First-principles data

r²SCAN with spin–orbit coupling gives intermetallic VFeAl (I4mm) an orbital moments (spins along c, V) of -0.011 μB and an orbital moments (spins along a, V) of -0.012 μB.
r²SCAN with spin–orbit coupling gives copper vanadium selenide (CuV4Se8) (F-43m) an orbital moments (spins along a, Cu) of 0.006 μB and an orbital moments (spins along a, V) of -0.022 μB.
r²SCAN with spin–orbit coupling gives intermetallic NbCo2Ni (R-3m) an orbital moments (spins along c, Ni) of 0.003 μB and an orbital moments (spins along a, Ni) of 0.000 μB.
r²SCAN with spin–orbit coupling gives intermetallic HfTi2Fe9 (R-3m) an orbital moments (spins along c, Ti) of -0.016 μB.